Calculated properties

| Compound | Space group | Theory | Result |
|---|---|---|---|
| lithium monoarsenide (LiAs) | P21/c | r2SCAN | unit-cell volume 289.4 Å³; number of atoms in the cell 16 |
| beryllium mercury copper sulfide (BeHgCuS3) | Imm2 | PBEsol | cell volume V (Z = 2) 219.0 Å³; volume per atom 18.25 Å³ |
| MgCu intermetallic | Pm-3m | r2SCAN | cell volume V 30.36 Å³; number of atoms in the cell 2; volume per atom 15.18 Å³ |
| Al7P2As3Sb2 | R3m | GFN1-xTB (tight binding) | cell volume V (hexagonal axes) 943.1 Å³; number of atoms in the cell 42; volume per atom 22.46 Å³ |